| Crystal | Symmetry | Case | Theory | Remark | Result |
|---|---|---|---|---|---|
| EuYb2SbBr3 | #123 | - | r2SCAN+rVV10 | - | europium electric field gradient (Vzz) -16.8 ×10²¹ V/m²; europium electric field gradient (EFG) asymmetry parameter 0.00; magnitude of e²qQ/h at the Eu site 366 MHz; highest pure quadrupole resonance frequency of europium 110 MHz; antimony electric field gradient (Vzz) -4.09 ×10²¹ V/m²; antimony electric field gradient (EFG) asymmetry parameter 0.00 |
| Co2NbMoS6 | P3m1 | - | r2SCAN+rVV10 | - | calculated energy gap 0.06 eV |
| Y5CoSb2 | #62 | - | r2SCAN+rVV10 | - | cell volume per atom 26.3 A^3/atom |
| lanthanum fluoride selenide | #194 | hole carriers | r2SCAN with spin–orbit coupling | - | Seebeck coefficient α for a doping density of 1e+18/cm³ at 600 K 619 uV/K; Seebeck coefficient α for a doping density of 1e+19/cm³ at 600 K 422 uV/K; Seebeck coefficient α for a doping density of 1e+20/cm³ at 600 K 232 uV/K; Seebeck coefficient α for a doping density of 1e+21/cm³ at 600 K 85 uV/K |
| indium gallium zinc oxide | #160 | S dopant on an O site, site at 0 0 0.36, multiplicity 3, Wyckoff letter a | r2SCAN with HSE06 band edges | further charges may be stable | no. of unpaired electrons for defect charge +4 0.00; no. of unpaired electrons for defect charge +1 1; no. of unpaired electrons for defect charge 0 0.00 |
| film of monoclinic HfSe3 (10-1) on monoclinic ScAl3N4 (010) [wurtzite (11-20)] | - | - | r2SCAN+rVV10 | - | interface separation energy 0.78 J m-2; smallest cross-interface atomic separation 2.07 Å; interfacial dipole energy 1.25 eV |
| Ti2Ru4Ni2Al3Si | #107 | - | LDA | - | calculated energy gap 0.00 eV |
| CuFeCr4Se8 | F-43m | at 600 K | r²SCAN | - | median phonon mean free path for heat conduction 69 nm; median vg (heat carriers) 2.4 km/s; median lifetime of heat-carrying phonons 16 ps |